* Zr5Ti7O24 (Pc), Zr vacancy, site 2a at 0.78 0.25 0.72, in the growth that favours it most: r2SCAN with HSE06 band edges formation energy with Fermi level at valence band top (charge +4) 2.19 eV, formation energy with Fermi level at valence band top (charge +3) 3.02 eV, formation energy with Fermi level at valence band top (charge +1) 5.25 eV, formation energy with Fermi level at valence band top (charge 0) 6.31 eV, formation energy with Fermi level at valence band top (charge -1) 8.24 eV, formation energy with Fermi level at valence band top (charge -2) 9.48 eV
* C4H6AgN3 (No. 122), N-site Si, defect on 16e at 0.12, 0.72, 0.23, at the chemical potentials of the phases the host would decompose to: r2SCAN+rVV10 with HSE06 band edges formation energy with Fermi level at valence band top (charge +1) 4.09 eV, formation energy with Fermi level at valence band top (charge 0) 4.44 eV, formation energy with Fermi level at valence band top (charge -1) 6.44 eV